First-principles data

Crystal & Space group & Functional & Remark & Result \\
\hline
tetragonal Li3SbS4 (lithium thioantimonate) & #121 & HSE06 & - & cell volume (Z = 2) 348.6 Å³ \\
orthorhombic Mo3NbTaAg & #35 & r2SCAN & - & unit cell volume (12 atoms) 199.1 Å³ \\
orthorhombic W3ZrSi4 & #25 & PET-OMAD-S (machine-learned potential) & doubtful: it relaxed to a cell whose proportions differ from the given one's by over 8% & unit cell volume 124.0 Å³; number of atoms in the cell 8; volume per atom 15.50 Å³ \\
FeMnPtAu5 & Pmm2 & r2SCAN & - & volume of the conventional unit cell (Z = 1) 131.6 Å³ \\
tetragonal Rh2Ti2Ca & #139 & r2SCAN & - & volume of the conventional unit cell (10 atoms) 193.0 Å³ \\
tetragonal Ba2LuTaO6 (barium lutetium tantalate) & #123 & PBEsol & - & unit cell volume (Z = 1) 146.8 Å³ \\
carlinite (thallium(I) sulfide) & - & SCAN & - & unit cell volume (hexagonal axes) 2437 Å³; number of formula units Z 27 \\
tetragonal Al2Ni3Si & #123 & r2SCAN & - & cell volume V 68.58 Å³; number of atoms in the cell 6 \\
hexagonal Fe3Mo & #194 & PBEsol & - & unit cell volume 89.48 Å³; number of atoms in the cell 8 \\
tetragonal AlAuAg2 & #123 & PBEsol & - & volume of the conventional unit cell (Z = 1) 65.28 Å³; volume per atom 16.32 Å³ \\
monoclinic TbCaGe3 & #11 & r2SCAN & - & unit-cell volume (10 atoms) 226.7 Å³; volume per atom 22.67 Å³ \\
Pb2GeTeSe2 & C2/m & r2SCAN & - & unit cell volume 342.5 Å³; number of formula units Z 2; volume per atom 28.54 Å³ \\
V3S4 & C2/m & r2SCAN+rVV10 & - & conventional cell volume 229.0 Å³; number of atoms in the cell 14 \\
tetragonal Ti2Mn3N5 & #139 & r2SCAN & - & cell volume V 188.6 Å³; number of formula units Z 2 \\
orthorhombic CoFe2Mn6 & #71 & PBEsol & - & cell volume V 191.7 Å³; number of formula units Z 2 \\
cubic AlFe2Mn & #225 & MS-B86bl & not the ground state & conventional cell volume 178.3 Å³; number of atoms in the cell 16 \\
TiTcSi4 & Cmmm & r2SCAN & - & volume of the unit cell (Z = 2) 159.0 Å³ \\
orthorhombic MoNbTi & #42 & PBE & - & unit cell volume 202.2 Å³; number of formula units Z 4 \\
trigonal W3Se4Te2 & #164 & r2SCAN+rVV10 & - & cell volume V (Z = 1) 201.6 Å³ \\
tetragonal PbTiSr2O6 & #99 & PBE & - & volume of the unit cell 145.1 Å³; number of atoms in the cell 10 \\
Ti5Sb3P & P63/mcm & r2SCAN & - & volume of the unit cell (18 atoms) 317.2 Å³; volume per atom 17.62 Å³ \\
orthorhombic Pt2MoW & #65 & rSCAN & - & cell volume V 122.1 Å³; number of atoms in the cell 8 \\
rhombohedral In2GaLaO6 & #148 & r2SCAN & - & cell volume (hexagonal axes) 431.0 Å³; number of formula units Z 3 \\
monoclinic CaSrN4 & #5 & MACE-MPA-0 (machine-learned potential) & - & unit cell volume 184.1 Å³; number of formula units Z 2; volume per atom 15.34 Å³ \\
trigonal MnTiSb2 & #164 & r2SCAN & - & unit-cell volume 87.28 Å³; number of atoms in the cell 4; volume per atom 21.82 Å³ \\
tetragonal Tl2CuPSe2 & #119 & PET-OMat-S (machine-learned potential) & - & cell volume 326.7 Å³; number of atoms in the cell 12 \\
monoclinic SnSi3O8 & #5 & PBEsol & - & unit-cell volume 373.5 Å³; number of atoms in the cell 24 \\
monoclinic Ti2KBr7 & #11 & r2SCAN+U+rVV10 & - & unit-cell volume (20 atoms) 594.0 Å³ \\
orthorhombic Co2Rh2Ru2TiTa & #47 & PBEsol & - & cell volume (8 atoms) 105.2 Å³ \\
cubic thallium hexafluorosilicate & - & LDA & - & unit cell volume (Z = 4) 544.4 Å³; volume per atom 15.12 Å³ \\
cubic PtNb & #221 & PBEsol & - & volume of the unit cell (Z = 1) 33.09 Å³ \\
post-perovskite PtCaO3 & - & PET-OMAD-S (machine-learned potential) & - & unit cell volume (20 atoms) 225.8 Å³ \\